Compound  Space group  Functional  Result
Tl2SrXeSe2  R-3m  rev-vdW-DF2  volume of the unit cell (hexagonal axes) 692.1 Å³; number of atoms in the cell 18
Y3InN4  R-3m  r²SCAN  volume of the unit cell (hexagonal axes, 24 atoms) 338.8 Å³
PtCrO4  P2/m  r²SCAN  volume of the unit cell (Z = 2) 121.6 Å³
trigonal GaBAsSb  P3m1  PBEsol  volume of the unit cell 77.98 Å³; number of formula units Z 1